| crystal | space group | theory | remark | result |
|---|---|---|---|---|
| orthorhombic intermetallic AcPt | Cmcm, No. 63 | PBE | - | magnetic moment 0.00 μB/formula unit |
| Heusler SnZrCo2 | Fm-3m, No. 225 | r2SCAN | - | magnetic moment 2.0 μB per formula unit |
| monoclinic intermetallic Co3PtNi2 | C2/m, No. 12 | HSE06 | - | magnetic moment per formula unit 8.11 μB |
| orthorhombic VMnB2 (vanadium manganese boride) | Amm2, No. 38 | PBEsol | - | total spin moment 1.34 μB per formula unit |
| monoclinic Li4MnSn2Se7 (lithium manganese tin selenide) | Cc, No. 9 | r²SCAN+rVV10 | - | total magnetic moment 0.00 μB per formula unit |
| trigonal Si2C2H | P3m1, No. 156 | r²SCAN+rVV10 | - | total magnetic moment 0.00 μB/formula unit |
| Ba6Ge2ON | P21/c | r²SCAN+rVV10 | - | magnetic moment 0.00 μB per formula unit |
| cubic CsKMnF6 (cesium potassium manganese fluoride) | F-43m, No. 216 | PBEsol+U | another spin order may be lower | magnetic moment per formula unit 3.00 μB |
| tetragonal Cu2MgBr4 (copper magnesium bromide) | I-42m, No. 121 | r²SCAN+rVV10 | - | magnetic moment per formula unit 0.00 μB |
| cubic Fe4P (iron phosphide) | P-43m, No. 215 | AM05 | another spin order may be lower | total magnetic moment 7.79 μB per formula unit |
| monoclinic Fe2S3N | Cc, No. 9 | BEEF-vdW | another spin order may be lower | total magnetic moment 0.85 μB per formula unit |
| Co3N | P6322 | PBEsol | other calculations of this phase find no net moment | magnetic moment 2.48 μB per formula unit |